First-principles data

r²SCAN+U+rVV10 gives W2O2Te3Se4Cl8 in No. 9 a mean electron effective mass of 2.50 electron masses.
DFT-r2SCAN gives PdAg4Au5 in No. 123 a shear modulus of 26.9 GPa, a Young's modulus of 75.8 GPa, a Poisson ratio of 0.41, a density of 14.8 g/cm³, a hydrostatic bulk modulus of 134 GPa and a universal anisotropy index of 1.4.